DFT results

crystal  symmetry  functional  result
C26H28O2S4  No. 2  r2SCAN+rVV10  second-order elastic constant C24 -3.5 GPa; second-order elastic constant C25 -3.7 GPa; second-order elastic constant C26 0.9 GPa; second-order elastic constant C34 -1.6 GPa; second-order elastic constant C35 -4.9 GPa; second-order elastic constant C36 4.8 GPa
Hf3Zr3PtBi2  No. 189  DFT-r2SCAN  second-order elastic constant C11 205 GPa; second-order elastic constant C12 92.2 GPa; second-order elastic constant C13 83.0 GPa; second-order elastic constant C33 175 GPa; second-order elastic constant C44 78.8 GPa
MnFeZn2  No. 139  DFT-r2SCAN  second-order elastic constant C11 166 GPa; second-order elastic constant C12 106 GPa; second-order elastic constant C13 88.3 GPa; second-order elastic constant C33 150 GPa; second-order elastic constant C44 97.9 GPa; second-order elastic constant C66 93.2 GPa
SrCaMg4Pt2  Amm2  DFT-r2SCAN  second-order elastic constant C44 28.3 GPa; second-order elastic constant C55 21.7 GPa; second-order elastic constant C66 28.7 GPa
Sr3Au2Ga4  C2/m  DFT-r2SCAN  second-order elastic constant C11 79.8 GPa; second-order elastic constant C12 41.7 GPa; second-order elastic constant C13 28.9 GPa; second-order elastic constant C22 100 GPa; second-order elastic constant C23 41.4 GPa; second-order elastic constant C33 84.6 GPa
Sr5YIn6  No. 71  DFT-r2SCAN  second-order elastic constant C11 71.2 GPa; second-order elastic constant C12 23.6 GPa; second-order elastic constant C13 7.9 GPa; second-order elastic constant C22 57.3 GPa; second-order elastic constant C23 25.5 GPa; second-order elastic constant C33 71.3 GPa
C27H20Br2O3  No. 1  r2SCAN+rVV10  second-order elastic constant C45 -0.3 GPa; second-order elastic constant C46 0.8 GPa; second-order elastic constant C56 0.7 GPa
Ba(BF4)2  C2/m  DFT-r2SCAN  second-order elastic constant C44 25.5 GPa; second-order elastic constant C55 17.9 GPa; second-order elastic constant C66 4.1 GPa; second-order elastic constant C15 15.6 GPa; second-order elastic constant C25 5.2 GPa; second-order elastic constant C35 7.0 GPa
Pd3Au2Zn4  No. 12  DFT-r2SCAN  second-order elastic constant C44 58.8 GPa; second-order elastic constant C55 33.8 GPa; second-order elastic constant C66 65.5 GPa; second-order elastic constant C15 30.7 GPa; second-order elastic constant C25 -10.2 GPa; second-order elastic constant C35 -9.6 GPa
KNd(SO4)2  No. 14  DFT-r2SCAN  second-order elastic constant C11 53.7 GPa; second-order elastic constant C12 23.6 GPa; second-order elastic constant C13 29.3 GPa; second-order elastic constant C22 105 GPa; second-order elastic constant C23 23.6 GPa; second-order elastic constant C33 102 GPa
Zr2RuRh  P4/mmm  DFT-r2SCAN  second-order elastic constant C11 266 GPa; second-order elastic constant C12 132 GPa; second-order elastic constant C13 154 GPa; second-order elastic constant C33 238 GPa; second-order elastic constant C44 54.3 GPa; second-order elastic constant C66 53.5 GPa
Y3Rh2Ga9  Immm  DFT-r2SCAN  second-order elastic constant C11 185 GPa; second-order elastic constant C12 85.2 GPa; second-order elastic constant C13 75.4 GPa; second-order elastic constant C22 160 GPa; second-order elastic constant C23 61.1 GPa; second-order elastic constant C33 189 GPa